crystal, space group, expt., theory, remark, formation energy [eV per atom]
C18H14O2S2, P-1, -, PBEsol+D3, doubtful: it includes the strain energy of another functional's geometry, 0.03
TaRu3In2, P4/mmm, -, PBEsol, -, -0.19
Cs2Te2, Pbam, -, r²SCAN+rVV10, -, -1.10
Au3Cu, Pmmn, Au3Cu (phase not stated): formation enthalpy = -16.1 kJ/mol (298 K), MS-B86bl, doubtful: it includes the strain energy of another functional's geometry, -0.03
Ta3Mn2Fe, P4/mmm, -, PBEsol, -, -0.24
Ba2OIF, Cmme, -, r²SCAN+rVV10, -, -3.13
Cs3K2CuSb2, R-3m, -, r²SCAN+rVV10, -, -0.53
K2Tb2US6, C2/m, -, r²SCAN+rVV10, -, -2.07
Li2V(CO3)2, P21/c, -, r²SCAN+U, -, -1.98
Cs2SrZn2S4, C2/m, -, LDA, doubtful: it includes the strain energy of another functional's geometry, -1.38
CsSrF3, R-3c, -, r²SCAN+SOC, -, -3.68
PuPd5Al2, I4/mmm, -, r²SCAN, -, -0.85
Sr2Pt4CuAs3, P-4m2, -, r²SCAN, -, -0.78
Cu2Ti5O11, P-1, -, r²SCAN, -, -2.79
Mg2Zn4SbAs3, Cm, -, LDA, doubtful: it includes the strain energy of another functional's geometry, -0.23
U2PtSb4, P-4m2, -, r²SCAN+rVV10, -, -0.65
V3GeS8, Immm, -, MACE-MPA-0 (machine-learned potential), -, -0.54
Ti4AsSbBi2, P2/m, -, r²SCAN+SOC, doubtful: it includes the strain energy of another functional's geometry, -0.40
SrAgP3O9, P-1, -, r²SCAN, -, -2.38
CoPS, P21/c, -, PBEsol, -, -0.71
Pd3Sn4, C2/m, -, MS-B86bl, doubtful: it includes the strain energy of another functional's geometry, -0.53
Ru2SiP, P4/mmm, -, rev-vdW-DF2, -, -0.38
InHfZr4N4, Cm, -, PET-OMAD-S (machine-learned potential), -, -1.06
Ti2Co2IrPtAl2, P-4m2, -, r²SCAN, -, -0.89